DFT results

PET-MAD-S 1.6+D3(BJ) (machine-learned potential) run on NaBiSeTe in R3m finished: cell volume V (hexagonal axes, Z = 3) = 350.4 Å³
rev-vdW-DF2 run on PbS in Cmcm finished: cell volume V (Z = 4) = 208.1 Å³
optB88-vdW run on SrSnN2 in P4/nmm finished: cell volume V (8 atoms) = 139.1 Å³
GGA-PBEsol run on PrRh3B2 in P6/mmm finished: cell volume V (Z = 1) = 79.62 Å³, volume per atom = 13.27 Å³